{"compound": "B₃₁FeN₃₂", "space_group": "Imm2", "method": "vdW-DF3-opt2", "remark": "the magnetic order is undecided", "μ0M [T]": 0.06}